Simulation summary

Q: What does GGA-PBEsol give for ordered AgCl₀.₇₅Br₀.₂₅ (Pm3̄m)?
A: The highest zone-centre vibration of the computed cell is 172.8 cm⁻¹.

Q: What does PET-OMat-S (machine-learned potential) give for Ca₃MgCu₂ (P4/mmm)?
A: The highest zone-centre vibration of the computed cell is 200.0 cm⁻¹.

Task: estimate the LDA result for Cd₂Sn₂As₂BiSb (C2).
Answer: highest zone-centre vibration of the computed cell 206.5 cm⁻¹

Q: What does r²SCAN+D3(BJ) give for ordered SnS₁.₅Te₀.₂₅Se₀.₂₅ (P1)?
A: The highest zone-centre vibration of the computed cell is 323.4 cm⁻¹.

Q: What does r²SCAN give for Cs₂K₂OAt₂ (I4/mmm)?
A: The highest zone-centre vibration of the computed cell is 264.9 cm⁻¹.

Task: estimate the PET-OMAD-S (machine-learned potential) result for TiTaMoAl (Cmm2).
Answer: highest zone-centre vibration of the computed cell 322.6 cm⁻¹

Task: estimate the r²SCAN result for LaSi₂Sb (P4/mmm).
Answer: highest zone-centre vibration of the computed cell 219.7 cm⁻¹

Task: estimate the r²SCAN+D3(BJ) result for silicon diselenide (P2₁/c).
Answer: highest zone-centre vibration of the computed cell 483.7 cm⁻¹

Q: What does r²SCAN+D3(BJ) give for Re₂MoS₃Se₂Te (Cm)?
A: The highest zone-centre vibration of the computed cell is 419.2 cm⁻¹.

Task: estimate the HSE result for ordered Mg₀.₂₅Cd₀.₇₅S (I4̄2m).
Answer: highest zone-centre vibration of the computed cell 335.9 cm⁻¹

Task: estimate the r²SCAN+D4 result for NiAs-type MgS (P63/mmc).
Answer: highest zone-centre vibration of the computed cell 420.9 cm⁻¹

Q: What does r²SCAN+D3(BJ) give for PtSnS₄ (C2/m)?
A: The highest zone-centre vibration of the computed cell is 346.0 cm⁻¹.

Q: What does PET-OMat-S (machine-learned potential) give for VInF3 (Pm-3m) (-3% biaxial strain in the (111) plane)?
A: The highest zone-centre vibration of the computed cell is 484.1 cm⁻¹, the energy relative to the unstrained cell is 7.625 meV/atom and the mean in-plane stress, positive in tension is -2.642 GPa.

Task: estimate the GGA-PBEsol result for FrRb3Se2 (P-4m2).
Answer: highest zone-centre vibration of the computed cell 106.5 cm⁻¹

Task: estimate the PET-OMat-S (machine-learned potential) result for Rh₅Cd (P4/mmm).
Answer: highest zone-centre vibration of the computed cell 218.3 cm⁻¹

Q: What does r²SCAN give for CdAl2Se3Te (P1)?
A: The highest zone-centre vibration of the computed cell is 363.9 cm⁻¹.

Q: What does r²SCAN give for Hg3STe2 (C2)?
A: The highest zone-centre vibration of the computed cell is 320.6 cm⁻¹.

Q: What does r²SCAN+D3(BJ) give for Bi₂S₂Te (C2/m)?
A: The highest zone-centre vibration of the computed cell is 243.9 cm⁻¹.

Task: estimate the r²SCAN result for HfZrNiS₄ (Cm).
Answer: highest zone-centre vibration of the computed cell 377.2 cm⁻¹ and energy of mixing from Zr2NiS4 and Hf2NiS4 in the Cm structure 3.316 meV/atom

Task: estimate the GGA-PBEsol result for CaI2 (P-62m).
Answer: highest zone-centre vibration of the computed cell 151.7 cm⁻¹

Q: What does MACE-MPA-0 (machine-learned potential) give for MgNi₂Sb (Immm)?
A: The highest zone-centre vibration of the computed cell is 260.6 cm⁻¹.

Task: estimate the vdW-DF2 result for ordered Al₀.₂₅In₀.₂₅Ga₀.₅OF (Amm2).
Answer: highest zone-centre vibration of the computed cell 706.2 cm⁻¹

Task: estimate the r²SCAN result for ZnGa₂SiAsP₃ (Cm).
Answer: highest zone-centre vibration of the computed cell 469.4 cm⁻¹ and energy of mixing from ZnGa2SiAs4 and ZnGa2SiP4 in the I-42m structure 4.131 meV/atom

Q: What does r²SCAN+D4 give for Sb₂O₂Se (P2₁/m)?
A: The highest zone-centre vibration of the computed cell is 641.6 cm⁻¹.